First-principles data

r2SCAN+rVV10 run on BaEuCu2Sb2 [P-3m1] finished: E_F-referenced center of mass of the occupied Cu 3d partial DOS = -3.29 eV, number of 5s electrons per antimony atom in filled states = 1.6, E_F-referenced center of mass of the occupied Sb 5s partial DOS = -9.85 eV, number of 5p electrons per antimony atom in filled states = 4.3, E_F-referenced center of mass of the occupied Sb 5p partial DOS = -2.92 eV